First-principles data

1. Ti3Fe8Ge (R3m): r²SCAN ρλ product along the least favorable axis 19.0 ×10⁻¹⁶ Ω m², spin polarization of the current 7 %
2. HfZr₃ (#25): r²SCAN ρλ product along the least favorable axis 16.9 ×10⁻¹⁶ Ω m²
3. RbTa₂Se₄ (#12): r2SCAN+rVV10 ρλ product along the least favorable axis 268 ×10⁻¹⁶ Ω m²
4. Sc₃Au₂Ga (#123): r²SCAN ρλ product along the least favorable axis 16.4 ×10⁻¹⁶ Ω m²
5. Ta₃VW₂ (#123): r²SCAN ρλ product along the least favorable axis 18.2 ×10⁻¹⁶ Ω m²
6. Fe₂Pd₉In (#123): r²SCAN ρλ product along the least favorable axis 18.5 ×10⁻¹⁶ Ω m², spin polarization of the current 59 %
7. La₂YAlC (#123): r²SCAN ρλ product along the least favorable axis 56.5 ×10⁻¹⁶ Ω m²
8. Hf₃C₂O (#12): r²SCAN ρλ product along the least favorable axis 20.7 ×10⁻¹⁶ Ω m²
9. HfNbGe₂Sb₂ (#99): r²SCAN ρλ product along the least favorable axis 78.7 ×10⁻¹⁶ Ω m²
10. Ca₃Al₂Sn₄ (#12): r²SCAN ρλ product along the least favorable axis 331 ×10⁻¹⁶ Ω m²
11. Ca₂Zn₆Si₃ (#189): r²SCAN ρλ product along the least favorable axis 54.1 ×10⁻¹⁶ Ω m²
12. La₂RhSi (#38): r²SCAN ρλ product along the least favorable axis 30.4 ×10⁻¹⁶ Ω m²
13. CaAg2Zn10 (Fmmm): r²SCAN ρλ product along the least favorable axis 13.5 ×10⁻¹⁶ Ω m²
14. HfAgZn (#129): r²SCAN ρλ product along the least favorable axis 15.7 ×10⁻¹⁶ Ω m²
15. Y₂Pd₄CuSb₃ (#115): r²SCAN ρλ product along the least favorable axis 24.1 ×10⁻¹⁶ Ω m²
16. Mn₅Ge₃B (#193): r²SCAN ρλ product along the least favorable axis 23.7 ×10⁻¹⁶ Ω m², spin polarization of the current 8 %
17. Mo10Si5P (I422): r²SCAN ρλ product along the least favorable axis 14.3 ×10⁻¹⁶ Ω m²
18. Ta₅Ru₆Sb (#71): r²SCAN ρλ product along the least favorable axis 30.1 ×10⁻¹⁶ Ω m²
19. YbZn2P2 (P-3m1): r²SCAN ρλ product along the least favorable axis 265 ×10⁻¹⁶ Ω m²
20. Ca2IrO4 (P-62m): r²SCAN ρλ product along the least favorable axis 632 ×10⁻¹⁶ Ω m², spin polarization of the current -79 %
21. Ti₂Rh₅Ir (#55): r²SCAN ρλ product along the least favorable axis 9.71 ×10⁻¹⁶ Ω m²
22. Mn₄FeRh₅ (#123): r²SCAN ρλ product along the least favorable axis 15.4 ×10⁻¹⁶ Ω m², spin polarization of the current 44 %
23. YCuAl₁₁ (#12): r²SCAN ρλ product along the least favorable axis 11.5 ×10⁻¹⁶ Ω m²
24. Sm-type Y: r²SCAN ρλ product along the least favorable axis 77.9 ×10⁻¹⁶ Ω m²